DFT results

| formula | symmetry | theory | result |
|---|---|---|---|
| Pd9Mg2Cd | P-3m1 | SevenNet-0 (machine-learned potential) | unit cell volume 192.2 Å³; number of formula units Z 1 |
| Ti4CSb2N | P-3m1 | DFT (r2SCAN) | unit cell volume (8 atoms) 117.6 Å³; volume per atom 14.70 Å³ |
| yttrium bromide | C2/m | r2SCAN+rVV10 | unit cell volume 551.0 Å³; number of formula units Z 4; volume per atom 34.44 Å³ |
| TaNb4 | C2/m | DFT (PBEsol) | unit cell volume 175.2 Å³; number of formula units Z 2 |
| B35 iron germanide | - | DFT (PBEsol) | unit cell volume (Z = 3) 82.92 Å³ |
| CoPd3Ni2 | C2/m | SevenNet-l3i5 (machine-learned potential) | unit cell volume (Z = 2) 161.9 Å³ |
| ScMg3 | Pm-3m | DFT (PBEsol) | unit cell volume (Z = 1) 89.88 Å³ |
| CsCdBiBr6 | P-31c | hybrid DFT (HSE06) | unit cell volume 763.5 Å³; number of formula units Z 2 |
| PbSrRu2O6 | Amm2 | MACE-MPA-0 (machine-learned potential) | unit cell volume (20 atoms) 253.5 Å³ |
| A15 Nb3Si | Pm-3n | DFT-LDA | unit cell volume (Z = 2) 127.1 Å³; volume per atom 15.89 Å³ |
| rock-salt indium nitride | - | DFT (PBE) | unit cell volume (Z = 4) 104.4 Å³ |
| In2GaSb3 | P3m1 | DFT (PBEsol) | unit cell volume (Z = 1) 195.8 Å³ |
| Ti4Ta4Se3S | I4mm | r2SCAN+D3(BJ) | unit cell volume 428.1 Å³; number of atoms in the cell 24 |
| AuCuInGaTe4 | I-4 | optB88-vdW | unit cell volume (Z = 2) 508.8 Å³ |
| Cs4Sn4BrCl11 | Pm | hybrid DFT (HSE06) | unit cell volume 677.9 Å³; number of formula units Z 1 |
| ZrTiSi2 | Cmmm | DFT (r2SCAN) | unit cell volume 130.1 Å³; number of formula units Z 2 |